Computed values

Calculations on Y6NbO12 (R-3) with MS-PBEl yield a formation enthalpy of -3.3 eV/atom.
With r2SCAN, we obtain for the (116) surface of Pd4ZnAl3 (I4/mmm) a γ$_{surf}$ of 1.5 J/m^2.
Calculations on C$_{18}$H$_{16}$ (P2$_{1}$/c) with r²SCAN+rVV10 yield a distance to the convex hull of 141 meV per atom, an atomization energy per atom of 5.19 eV/atom and a theoretical density of 1.32 g/cc.
Calculations on LaNiGa$_{2}$ (R$\bar{3}$m) with r2SCAN yield a L* of 74, a redness (a*) of 3, a CIELAB b* of 1 and a C*$_{ab}$ of 3.
Calculations on MoMn$_{2}$GeN (P4/mmm) with r2SCAN yield a real part of the dielectric function at 633 nm of 1.4 and an ε$_{2}$ at 633 nm of 20.
Calculations on TaNb$_{2}$C$_{2}$ (Immm) with r2SCAN yield a formation enthalpy of -0.6 eV/atom.
With HSE06, we obtain for a defect pair of a substitutional S impurity at the O site and interstitial Cu in α-quartz SiO$_{2}$ (P3$_{2}$21) (remark: the host may rearrange around S_O–Cu_i(-1)) a (+/-) defect level above the top of the valence band of 5.80 eV and a (+/-) defect level below the bottom of the conduction band of 1.98 eV.
With r2SCAN, we obtain for Na3(H2SO4)(HSO4)3 (P1) a NN H–O separation of 0.99 Å, a NN S–O separation of 1.44 Å and a NN Na–O separation of 2.35 Å.
Calculations on Rb$_{2}$MnZr$_{2}$Se$_{6}$ (C2/m) with r²SCAN+rVV10 yield a site-averaged Mn spin moment (incl. induced contributions) of 5 Bohr magnetons.
Calculations on Sc$_{3}$PbC (Pm$\bar{3}$m) with r2SCAN yield a reflectivity at 450 nm of 41 %, a reflectivity at 550 nm of 45 %, a reflectivity at 633 nm of 48 % and a reflectivity at 650 nm of 48 %.
Calculations on NiGeO$_{3}$ (R$\bar{3}$) with r2SCAN yield an atomic volume of 10 A^3/atom.
With HSE06, we obtain for Sr substituting for Y in YGaN2 (P3m1) (1 in 9) a calculated widest gap in the density of states around E$_{F}$ of 1.614 eV, a calculated occupied-unoccupied gap of 1.614 eV, a total spin moment per cell of 1 Bohr magnetons and a maximum local spin moment of 0.585 Bohr magnetons.